Calculations on BaFeCoAs2 [I-4m2] with DFT (r2SCAN) yield an E_form of -0.64 eV/atom.